Simulation summary

We ran DFT (PBEsol) on CdPb3Se4 in I-42m, #121 and found that its cell volume is 577.9 Å³ and its number of formula units Z is 2.